Computed values

r2SCAN+rVV10 gives SrCaPbBr6 in P42nm a V/N of 36.4 Å³ per atom.
r2SCAN+U gives Zn3MnF8 in Cm a mean-field transition temperature T_MF of 26 K, a Θ_CW of -26 K, a width of the magnon spectrum of 2.7 meV and a largest spin-wave velocity of 1.6 km s⁻¹. Experiment gives Mn0.25Zn0.75F2 (alloy, rutile, P42/mnm) a Curie-Weiss temperature of -25.5 K (Curie-Weiss fit 76-295 K, magnetic susceptibility).
r2SCAN+rVV10 gives C₁₁H₉BrN₄S in No. 7 a distance to the convex hull of 324 meV/atom, a cohesive energy of 4.90 eV atom⁻¹ and a ρ of 1.84 g/cm^3.
PBEsol+U gives AlGaO₄Zn in No. 74 (remark: doubtful: it includes the strain energy of another functional's geometry) a formation energy referenced to the Fd-3m phases of ZnGa₂O₄ and ZnAl₂O₄ of 7.279 meV/atom.
r2SCAN gives the (121) surface of Pd3PtS4 in P42/m (ending in S over S and Pt) a change in distance of the outermost S atoms from the slab midplane on relaxation of -0.09 Å.
r2SCAN gives Ge₂IrNiY in No. 129 a bulk modulus B_0 of 154 GPa.
r2SCAN gives the (112) surface of Ag2AsSe3 in Imm2 a surface formation energy of 0.21 J/m2.
rMS-RPBEl gives GeH₆Zn in No. 148 a V/N of 10.5 Å³ per atom.